DFT results

Sc$_{2}$Te$_{3}$ (Fddd), temperature: 300 by Boltzmann equation in r2SCAN -> direction-averaged lattice contribution to the thermal conductivity at room temperature from Boltzmann transport theory at the r2SCAN level 3.20 W/(m·K), κ$_{lat}$ along the lowest-conductivity axis (T = 300 K, BTE, r²SCAN) 3.01 W/(m·K), lattice thermal conductivity anisotropy ratio κ$_{max}$/κ$_{min}$ at room temperature (BTE, r2SCAN) 1.13, r2SCAN BTE mode-averaged phonon linewidth normalized by frequency at room temperature 1.84 %, fraction of the phonon thermal conductivity carried by interband tunneling at room temperature (r2SCAN BTE) 6.15 %
Ge2Te3 (R-3), temperature: 300 by Boltzmann equation in r2SCAN+D4 -> direction-averaged lattice contribution to the thermal conductivity at room temperature from Boltzmann transport theory at the r2SCAN level 0.55 W/(m·K), κ$_{lat}$ along the lowest-conductivity axis (T = 300 K, BTE, r²SCAN) 0.29 W/(m·K), lattice thermal conductivity anisotropy ratio κ$_{max}$/κ$_{min}$ at room temperature (BTE, r2SCAN) 2.40, r2SCAN BTE mode-averaged phonon linewidth normalized by frequency at room temperature 3.29 %, fraction of the phonon thermal conductivity carried by interband tunneling at room temperature (r2SCAN BTE) 16.00 %
LaHBr2 (R3m), temperature: 300 by Boltzmann equation in r2SCAN+rVV10 -> direction-averaged lattice contribution to the thermal conductivity at room temperature from Boltzmann transport theory at the r2SCAN level 6.50 W/(m·K), κ$_{lat}$ along the lowest-conductivity axis (T = 300 K, BTE, r²SCAN) 1.30 W/(m·K), ratio of the largest to the smallest principal lattice thermal conductivity at room temperature in r2SCAN with van der Waals interactions 7, mean relative phonon linewidth at room temperature (dispersion-corrected r2SCAN) 1.0 %, fraction of the phonon thermal conductivity carried by interband tunneling at room temperature (r2SCAN BTE) 1.00 %
LiGa2Al3O8 (P4332), temperature: 300 by Boltzmann equation in r2SCAN -> direction-averaged lattice contribution to the thermal conductivity at room temperature from Boltzmann transport theory at the r2SCAN level 29.03 W/(m·K), lattice thermal conductivity along the least conductive direction at room temperature (r2SCAN) 29.0 W/(m·K), lattice thermal conductivity anisotropy ratio κ$_{max}$/κ$_{min}$ at room temperature (BTE, r2SCAN) 1.00, r2SCAN BTE mode-averaged phonon linewidth normalized by frequency at room temperature 0.79 %, fraction of the phonon thermal conductivity carried by interband tunneling at room temperature (r2SCAN BTE) 3.17 %
CuAgP$_{4}$ (P2$_{1}$), temperature: 300 by Boltzmann equation in r2SCAN -> direction-averaged lattice contribution to the thermal conductivity at room temperature from Boltzmann transport theory at the r2SCAN level 0.79 W/(m·K), κ$_{lat}$ along the lowest-conductivity axis (T = 300 K, BTE, r²SCAN) 0.50 W/(m·K), lattice thermal conductivity anisotropy ratio κ$_{max}$/κ$_{min}$ at room temperature (BTE, r2SCAN) 2.12, r2SCAN BTE mode-averaged phonon linewidth normalized by frequency at room temperature 4.50 %, fraction of the phonon thermal conductivity carried by interband tunneling at room temperature (r2SCAN BTE) 19.00 %
AgGaSi$_{2}$As$_{4}$ (I$\bar{4}$), temperature: 300, grain: 50 by Boltzmann equation in r2SCAN -> direction-averaged lattice contribution to the thermal conductivity at room temperature from Boltzmann transport theory at the r2SCAN level 10.32 W/(m·K), κ$_{lat}$ along the lowest-conductivity axis (T = 300 K, BTE, r²SCAN) 8.68 W/(m·K), lattice thermal conductivity anisotropy ratio κ$_{max}$/κ$_{min}$ at room temperature (BTE, r2SCAN) 1.28, r2SCAN BTE mode-averaged phonon linewidth normalized by frequency at room temperature 0.72 %, fraction of the phonon thermal conductivity carried by interband tunneling at room temperature (r2SCAN BTE) 0.68 %, direction-averaged κ$_{L}$ (r2SCAN, 300 K, 50 nm grains) 3.4 W/(m·K)
ordered Ga$_{0.75}$Al$_{1.25}$O$_{3}$ (P1), temperature: 300 by Boltzmann equation in r2SCAN -> direction-averaged lattice contribution to the thermal conductivity at room temperature from Boltzmann transport theory at the r2SCAN level 20.51 W/(m·K), lattice thermal conductivity along the least conductive direction at room temperature (r2SCAN) 16.5 W/(m·K), lattice thermal conductivity anisotropy ratio κ$_{max}$/κ$_{min}$ at room temperature (BTE, r2SCAN) 1.44, r2SCAN BTE mode-averaged phonon linewidth normalized by frequency at room temperature 0.89 %, fraction of the phonon thermal conductivity carried by interband tunneling at room temperature (r2SCAN BTE) 2.56 %
NaMgAlAs$_{2}$ (P2/m), temperature: 300 by Boltzmann equation in r2SCAN -> direction-averaged lattice contribution to the thermal conductivity at room temperature from Boltzmann transport theory at the r2SCAN level 3.19 W/(m·K), κ$_{lat}$ along the lowest-conductivity axis (T = 300 K, BTE, r²SCAN) 1.25 W/(m·K), lattice thermal conductivity anisotropy ratio κ$_{max}$/κ$_{min}$ at room temperature (BTE, r2SCAN) 3.80, r2SCAN BTE mode-averaged phonon linewidth normalized by frequency at room temperature 2.07 %, fraction of the phonon thermal conductivity carried by interband tunneling at room temperature (r2SCAN BTE) 4.50 %
Li$_{6}$LaSb$_{3}$ (R$\bar{3}$m), temperature: 300 by Boltzmann equation in r2SCAN -> direction-averaged lattice contribution to the thermal conductivity at room temperature from Boltzmann transport theory at the r2SCAN level 1.95 W/(m·K), κ$_{lat}$ along the lowest-conductivity axis (T = 300 K, BTE, r²SCAN) 1.56 W/(m·K), lattice thermal conductivity anisotropy ratio κ$_{max}$/κ$_{min}$ at room temperature (BTE, r2SCAN) 1.38, r2SCAN BTE mode-averaged phonon linewidth normalized by frequency at room temperature 4.30 %, fraction of the phonon thermal conductivity carried by interband tunneling at room temperature (r2SCAN BTE) 12.00 %
zinc-blende BeTe, temperature: 300 by Boltzmann equation in r2SCAN+rVV10 -> direction-averaged lattice contribution to the thermal conductivity at room temperature from Boltzmann transport theory at the r2SCAN level 83.50 W/(m·K), κ$_{lat}$ along the lowest-conductivity axis (T = 300 K, BTE, r²SCAN) 83.50 W/(m·K), lattice thermal conductivity anisotropy ratio κ$_{max}$/κ$_{min}$ at room temperature (BTE, r2SCAN) 1.00, r2SCAN BTE mode-averaged phonon linewidth normalized by frequency at room temperature 0.20 %, fraction of the phonon thermal conductivity carried by interband tunneling at room temperature (r2SCAN BTE) 0.26 %
TiGe$_{3}$O$_{8}$ (Cmmm), temperature: 300 by Boltzmann equation in r2SCAN -> direction-averaged lattice contribution to the thermal conductivity at room temperature from Boltzmann transport theory at the r2SCAN level 23.68 W/(m·K), lattice thermal conductivity along the least conductive direction at room temperature (r2SCAN) 20.7 W/(m·K), lattice thermal conductivity anisotropy ratio κ$_{max}$/κ$_{min}$ at room temperature (BTE, r2SCAN) 1.42, r2SCAN BTE mode-averaged phonon linewidth normalized by frequency at room temperature 1.42 %, fraction of the phonon thermal conductivity carried by interband tunneling at room temperature (r2SCAN BTE) 2.66 %
MgZn7Pd2O10 (P-4m2), temperature: 300, grain: 20 by Boltzmann equation in r2SCAN -> direction-averaged lattice contribution to the thermal conductivity at room temperature from Boltzmann transport theory at the r2SCAN level 22.53 W/(m·K), κ$_{lat}$ along the lowest-conductivity axis (T = 300 K, BTE, r²SCAN) 12.40 W/(m·K), lattice thermal conductivity anisotropy ratio κ$_{max}$/κ$_{min}$ at room temperature (BTE, r2SCAN) 2.23, r2SCAN BTE mode-averaged phonon linewidth normalized by frequency at room temperature 0.72 %, fraction of the phonon thermal conductivity carried by interband tunneling at room temperature (r2SCAN BTE) 1.86 %, direction-averaged κ$_{L}$ (r2SCAN, 300 K, 20 nm grains) 7.2 W/(m·K)
ordered MgGeAs$_{1.5}$P$_{0.5}$ (C2) by Boltzmann equation in r2SCAN -> direction-averaged lattice contribution to the thermal conductivity at room temperature from Boltzmann transport theory at the r2SCAN level 14.27 W/(m·K), κ$_{lat}$ along the lowest-conductivity axis (T = 300 K, BTE, r²SCAN) 13.51 W/(m·K), lattice thermal conductivity anisotropy ratio κ$_{max}$/κ$_{min}$ at room temperature (BTE, r2SCAN) 1.14, r2SCAN BTE mode-averaged phonon linewidth normalized by frequency at room temperature 0.76 %, fraction of the phonon thermal conductivity carried by interband tunneling at room temperature (r2SCAN BTE) 0.53 %
ordered CdTe$_{0.2}$S$_{0.8}$ (I$\bar{4}$), temperature: 300 by Boltzmann equation in r2SCAN+rVV10 -> direction-averaged lattice contribution to the thermal conductivity at room temperature from Boltzmann transport theory at the r2SCAN level 4.71 W/(m·K), κ$_{lat}$ along the lowest-conductivity axis (T = 300 K, BTE, r²SCAN) 4.13 W/(m·K), lattice thermal conductivity anisotropy ratio κ$_{max}$/κ$_{min}$ at room temperature (BTE, r2SCAN) 1.21, r2SCAN BTE mode-averaged phonon linewidth normalized by frequency at room temperature 1.48 %, fraction of the phonon thermal conductivity carried by interband tunneling at room temperature (r2SCAN BTE) 2.28 %